tetragonal Mg2Rh (I4/mmm) | DFT-r2SCAN | crystal density: 4.97 g/cm³ | energy above the convex hull of competing phases: -35 meV atom⁻¹ | E_coh: 3.38 eV per atom | DOS(EF): 0.30 per eV per atom